Calculated properties

According to r2SCAN, CuGe$_2$As$_3$ in Cc has a net magnetic moment of 0.00 μB per formula unit.
At the r2SCAN level, CoCuC$_8$N$_{12}$ in Cmmm (remark: not the ground state; doubtful) shows a magnetic moment of 2.12 μB/formula unit.
At the r2SCAN level, LiBH$_4$ in P31c shows a total spin moment of 0.00 μB/formula unit.
According to HSE06, ZnGa$_2$SiP$_4$ in I$\bar{4}$2m has a magnetic moment per formula unit of 0.00 μB.
At the LDA level, K5As2O4(N3)3 in P1 shows a total magnetic moment of 0.00 μB per formula unit.
At the r2SCAN level, LiSbCrO$_4$ in P4$_3$22 shows a magnetic moment per formula unit of 0.00 μB.
At the HISS level, CrRh$_2$Ni$_9$ in P4/mmm (remark: another spin order may be lower) shows a total magnetic moment of 12.94 μB per formula unit.
According to r2SCAN, AgCuSb2Se4 in C2/c has a total spin moment of 0.00 μB per formula unit.
At the PBEsol level, tetragonal YSi$_2$ shows a net magnetic moment of 0.00 μB/formula unit.
At the MS2 level, V$_2$Ru$_4$GaSi in P4$_2$/mmc (remark: another spin order may be lower) shows a magnetic moment of 0.69 μB/formula unit.
According to r2SCAN+rVV10, Bi$_2$O$_3$ in Fd$\bar{3}$m has a magnetic moment of 0.00 μB/formula unit.
At the r2SCAN0 level, HfB$_2$O$_5$ in P2$_1$/c shows a net moment of 0.00 μB/formula unit.